Simulation summary

Crystal	Symmetry	System	Functional	Remark	Result
CdCN₂(101̄4) surface	R3̄m, no. 166	outermost layer N, subsurface CdC	r²SCAN	-	surface energy 0.81 J/m²
Mg2Cu	I4/mcm	-	r²SCAN	-	quadrupole coupling size (Cu) 21.1 MHz; highest NQR line (Cu) 10.6 MHz
LaSbO₄	I4₁/a, no. 88	-	r2SCAN+D3(BJ)	without LO-TO splitting	highest zone-center phonon frequency 743 cm⁻¹
K5V3F14	P4/mnc	-	r2SCAN+U	-	density 3.03 g/cm³; energy above competing phases -7 meV/atom